formula  space group  case  theory  result
Ta3Zn2N  P4132  (100) surface, ending in half a plane of TaN over Zn  r2SCAN  work function 4.1 eV
Hf6Zn5Al  Immm  -  r2SCAN  unscreened plasma energy of the conduction electrons 3.09 eV; energy of the lowest plasmon mode 16.11 eV; fraction of incident sunlight absorbed by an opaque specimen 44 %; visible light transmittance of a 10 nm film 17 %; bandwidth of hyperbolic dispersion 0.00 eV; avg. Im ε_inter for λ from 800 to 2500 nm 26
Al3Mn4Ti  P4/mmm, #123  -  r2SCAN  net magnetic moment μ 1.4 Bohr magnetons per atom
Fm-3m Na2S(111) on P63/mmc SrIn2P2(0001), fit 3  -  -  r2SCAN+rVV10  ideal work of separation 0.435 J/m²; shortest interatomic distance across the interface 2.62 Å; interface dipole barrier -2.56 eV
LiC2O2  C2/m, #12  -  HSE06  computed lowest direct bandgap 4.05 eV; computed electronic band gap E_g with SOC included 3.70 eV
Zr2PdCu3In2  P-4m2  -  r2SCAN  T_c (μ* = 0.10) 0.00 K; T_c (μ* = 0.16) 0.00 K
Sn7GeO16  Immm, #71  (100) surface  r2SCAN  specific surface energy 1.2 J/m²
BaZn2(AsO4)2  P21/c  Zn on Ba's site  r2SCAN with HSE06 band edges  (1+/0) level relative to the valence band maximum 1.29 eV; donor ionization energy (1+/0) 3.90 eV; acceptor ionization energy (0/1-) 4.74 eV
Bi2Sb2S3  R-3m, #166  -  vdW-DF-C09  volume 27 Å3/atom
hexagonal YGa2(0001) on a TiO2(101) (I4_1/amd) substrate  -  -  r2SCAN+rVV10  shortest interatomic distance across the interface 2.17 Å; interface dipole barrier -1.53 eV
CuCoLa2C  P4/mmm, #123  -  r2SCAN  La 5d PDOS at E_F (states/eV/La atom) 0.54; La 4f PDOS at E_F (states/eV/La atom) 0.062; Co 3d PDOS at E_F (states/eV/Co atom) 0.41; Cu 3d PDOS at E_F (states/eV/Cu atom) 0.066; C 2p PDOS at E_F (states/eV/C atom) 0.053
P-3m1 La2O3(01-11) on Pbca ZnAs(001)  -  -  r2SCAN+rVV10  ideal work of separation 0.700 J/m²; shortest interatomic distance across the interface 1.95 Å; interface dipole barrier -1.35 eV